Be3Zn3Se5Te [P3m1]; SevenNet-0 (machine-learned potential); conventional cell volume (12 atoms) 257.4 Å³
yttrium copper germanide (Y2CuGe6) [#38]; GGA-PBEsol; unit cell volume (18 atoms) 340.5 Å³
ZrMn6GaPb5 [P-6m2]; GGA-PBEsol (remark: not the ground state); unit-cell volume 226.6 Å³; number of atoms in the cell 13
RuCoB2 [P21/m]; GGA-PBEsol; volume of the conventional unit cell (8 atoms) 68.62 Å³
Mn3Sn [P63/mmc]; GGA-PBEsol; unit-cell volume 106.0 Å³; number of atoms in the cell 8; volume per atom 13.25 Å³
CuGaTe2 [R3m]; r2SCAN+rVV10; conventional cell volume (hexagonal axes, Z = 3) 324.8 Å³
V2GeO [#160]; LDA; unit cell volume (hexagonal axes, 12 atoms) 131.8 Å³
ReO3 [P6/mmm]; r2SCAN+SOC; volume of the unit cell 41.09 Å³; number of formula units Z 1
indium aluminum arsenide (In4AlAs5) [#44]; revPBE0; volume of the conventional unit cell 551.7 Å³; number of formula units Z 2
vanadium germanide (V5Ge3) [#140]; r²SCAN; conventional cell volume (Z = 4) 443.5 Å³
Au3Bi intermetallic [#139]; BEEF-vdW; unit cell volume (8 atoms) 173.7 Å³
NaLi5TePo2 [Imm2]; PET-MAD-S 1.6 (machine-learned potential); volume of the conventional unit cell (18 atoms) 466.3 Å³; volume per atom 25.91 Å³
Cs2CaSiTe4 [I-42m]; r2SCAN+rVV10; unit cell volume (16 atoms) 629.1 Å³
iron gallium phosphide (Fe8GaP4) [#87]; GGA-PBEsol; unit cell volume 302.1 Å³; number of atoms in the cell 26
GeSe2S [#2]; r²SCAN; cell volume 230.8 Å³; number of formula units Z 2; volume per atom 28.85 Å³
Zn5S2Te3 [#44]; GGA-PBEsol; cell volume (20 atoms) 482.4 Å³
yttrium silver rhodium telluride (Y3AgRh2Te4) [#122]; r2SCAN+rVV10; unit cell volume 929.6 Å³; number of atoms in the cell 40
MgRe2Al [P4mm]; GGA-PBEsol; unit cell volume (4 atoms) 60.56 Å³; volume per atom 15.14 Å³
LiEr3In4 [Im-3m]; r2SCAN+rVV10; unit cell volume 388.6 Å³; number of formula units Z 2
Pb3C2Ge [P3m1]; GGA-PBE; volume of the unit cell (6 atoms) 141.4 Å³; volume per atom 23.56 Å³
Hf3Nb3C2N4 [C2/m]; GGA-PBEsol; unit-cell volume 267.1 Å³; number of atoms in the cell 24; volume per atom 11.13 Å³
rubidium sodium arsenide (Rb2NaAs7) [#146]; HSEsol; unit cell volume (hexagonal axes, 30 atoms) 1004 Å³; volume per atom 33.46 Å³
Hf3Ga2Al2 intermetallic [#71]; r²SCAN; unit cell volume 250.6 Å³; number of formula units Z 2
Cd4SbPI2 [#7]; r2SCAN+rVV10; unit cell volume (16 atoms) 548.0 Å³